Simulation summary

Ca3BAsO3 [P63/mmc] | SCAN+rVV10 | conventional cell volume: 268.3 Å³ | number of atoms in the cell: 16
Ba2Ca3B2C3N4 [Fmmm] | DFT-r2SCAN | conventional cell volume (Z = 4): 887.0 Å³
AlS [R3m] | DFT-r2SCAN | conventional cell volume (hexagonal axes): 272.8 Å³ | number of formula units Z: 6
Ba2MgH6 [P-3m1] | DFT-r2SCAN | conventional cell volume: 126.3 Å³ | number of atoms in the cell: 9 | volume per atom: 14.04 Å³
RbKHgP [P63mc] | PET-OMat-S (machine-learned potential) | conventional cell volume: 262.6 Å³ | number of formula units Z: 2 | volume per atom: 32.83 Å³
Ge3Si [R3m] | GFN1-xTB (tight binding) | conventional cell volume (hexagonal axes): 284.8 Å³ | number of formula units Z: 3
Ta2CuAu [P4mm] | DFT-r2SCAN | conventional cell volume (Z = 1): 64.84 Å³
Y4GaN5 [Immm] | OFR2 | conventional cell volume (20 atoms): 270.9 Å³
BVC2 [R3m] | DFT-PBE | conventional cell volume (hexagonal axes): 107.9 Å³ | number of formula units Z: 3
HfSi2 [Fm-3m] | DFT-PBEsol | conventional cell volume: 236.4 Å³ | number of formula units Z: 4 | volume per atom: 19.70 Å³
Th3CN2 [P-3m1] | DFT-r2SCAN | conventional cell volume: 108.2 Å³ | number of formula units Z: 1
La3Mg [I4/mmm] | DFT-r2SCAN | conventional cell volume (Z = 4): 536.5 Å³ | volume per atom: 33.53 Å³
Na4BaS2Cl2 [P4/mmm] | PET-MAD-S 1.6 (machine-learned potential) | conventional cell volume: 268.0 Å³ | number of atoms in the cell: 9
At [Cmce] | r2SCAN+D3(BJ)-ATM | conventional cell volume: 367.3 Å³ | number of atoms in the cell: 8 | volume per atom: 45.91 Å³
K3SmAs2S8 [C2/c] | r2SCAN-L | conventional cell volume (Z = 4): 1559 Å³
AlBP2 [C2/m] | DFT-r2SCAN | conventional cell volume (Z = 4): 251.5 Å³
Al4SiO8 [C2/m] | DFT-HSE06 | conventional cell volume (26 atoms): 246.6 Å³
Ruddlesden-Popper Sr2ZrO4 [I4/mmm] | r2SCAN+rVV10 | conventional cell volume (14 atoms): 214.6 Å³
LiBaSb [Pnma] | DFT-r2SCAN | conventional cell volume: 372.5 Å³ | number of formula units Z: 4
CaTi6O12 [C2/m] | DFT-r2SCAN | conventional cell volume (Z = 2): 454.1 Å³
NaMn3Br8 [C2/m] | r2SCAN+U+rVV10 | conventional cell volume (Z = 2): 647.5 Å³ | volume per atom: 26.98 Å³
C2H4Sb4 [Cc] | HSE06+D3 | conventional cell volume (40 atoms): 813.0 Å³
SnSi2O6 [C222] | MACE-MPA-0 (machine-learned potential) | conventional cell volume (Z = 2): 296.8 Å³
Zr3Ga [P63/mmc] | DFT-r2SCAN | conventional cell volume: 165.3 Å³ | number of formula units Z: 2